{"compound": "orthorhombic BeSnAsP", "space_group": "No. 24", "method": "r2SCAN", "formation energy relative to the convex hull [meV atom⁻¹]": 8, "cohesive energy per atom [eV per atom]": 3.60, "density ρ [g/cc]": 4.61, "heat of formation with spin-orbit effects included [eV per atom]": -0.267}